WReO6 (#123) / revPBE / volume of the conventional unit cell (8 atoms): 110.8 Å³
W2Cl7 (C2) / r2SCAN+U+rVV10 / unit cell volume (36 atoms): 953.6 Å³ / volume per atom: 26.49 Å³
SnSi7 (#25) / LDA / cell volume V: 169.0 Å³ / number of atoms in the cell: 8
La2W3O12 (C2/c) / r2SCAN / unit cell volume (68 atoms): 1034 Å³ / volume per atom: 15.21 Å³
rosiaite-type PbSb2O6 / PET-OMat-S (machine-learned potential) / unit cell volume: 137.5 Å³ / number of formula units Z: 1
HfC (#186) / PBE / unit cell volume (8 atoms): 118.0 Å³
B2 RuTa (#221) / r2SCAN / volume of the unit cell (Z = 1): 31.53 Å³
Fe5Ni (#187) / PBEsol / conventional cell volume: 59.93 Å³ / number of atoms in the cell: 6
Cd4Al3GaAs4O4 (#1) / r2SCAN / volume of the conventional unit cell: 302.3 Å³ / number of atoms in the cell: 16
SrFeAl9 (#194) / r2SCAN / unit cell volume (22 atoms): 394.0 Å³ / volume per atom: 17.91 Å³
NaBiTi2O6 (#225) / r2SCAN / conventional cell volume (Z = 4): 462.0 Å³
Hf2ZnGe2 (#12) / r2SCAN / unit-cell volume (Z = 4): 345.4 Å³
L12 Ni3Co (#221) / PBEsol / unit cell volume: 41.60 Å³ / number of atoms in the cell: 4
TiCoCuAl (#216) / PBEsol / unit cell volume (16 atoms): 201.1 Å³ / volume per atom: 12.57 Å³
Cs3Au(CN)2 (#164) / r2SCAN / volume of the conventional unit cell: 232.6 Å³ / number of atoms in the cell: 8
PdPt5B4 (#5) / r2SCAN / unit cell volume (20 atoms): 245.2 Å³
NdAlH6 (#166) / CHGNet 0.3.0 (machine-learned potential) / conventional cell volume (hexagonal axes): 225.1 Å³ / number of formula units Z: 3
211 MAX phase Cr2AlC / PBEsol / conventional cell volume (Z = 2): 86.23 Å³ / volume per atom: 10.78 Å³
CsN3 (#123) / PBEsol / unit cell volume: 87.97 Å³ / number of atoms in the cell: 4
ScNi2Si2 (I4/mmm) / LDA+U / unit-cell volume (10 atoms): 132.4 Å³
TiZrC2 (#123) / PBE / volume of the unit cell: 46.96 Å³ / number of atoms in the cell: 4
MgCdSe2 (#156) / PET-OMAD-S (machine-learned potential) / cell volume V (4 atoms): 108.7 Å³
tetragonal BiOBr (#129) / HSE06+D3 / cell volume: 119.8 Å³ / number of formula units Z: 2
BaSiO3 (P212121) / PBEsol / volume of the conventional unit cell: 316.6 Å³ / number of atoms in the cell: 20
BeSnPAs (#9) / PET-OMat-S (machine-learned potential) / cell volume: 342.1 Å³ / number of formula units Z: 4
Ta2RhAl5 (#123) / PBEsol / conventional cell volume: 123.9 Å³ / number of atoms in the cell: 8
HfZr3Ni7Ge6 (#166) / PBE / unit-cell volume (hexagonal axes): 751.3 Å³ / number of formula units Z: 3 / volume per atom: 14.73 Å³
cubic spinel ZnIn2O4 / SevenNet-0 (machine-learned potential) / unit-cell volume: 742.1 Å³ / number of atoms in the cell: 56 / volume per atom: 13.25 Å³
Ni3In2Bi (#191) / HISS / volume of the unit cell (Z = 1): 103.5 Å³
TlBeF5 (#82) / r2SCAN+rVV10 / volume of the unit cell (14 atoms): 176.3 Å³
BaSrSnO4 (#36) / SevenNet-0 (machine-learned potential) / unit cell volume: 456.5 Å³ / number of formula units Z: 4 / volume per atom: 16.30 Å³
GaSiS (R-3m) / r2SCAN / cell volume V (hexagonal axes, Z = 6): 396.7 Å³ / volume per atom: 22.04 Å³